Computed values

ThZnGe [#194]; phonons alone in r2SCAN, at 300 K; mean free path of electrons at 300 K in r2SCAN 15.9 nm
B2 ScRh; phonons alone in r2SCAN, at 300 K; mean free path of electrons at 300 K in r2SCAN 51.0 nm
LiAl2B4 [#71]; phonons alone in r2SCAN, at 300 K; mean free path of electrons at 300 K in r2SCAN 39.2 nm
LiMgBe3Al [#160]; phonons alone in r2SCAN, at 300 K; mean free path of electrons at 300 K in r2SCAN 24.3 nm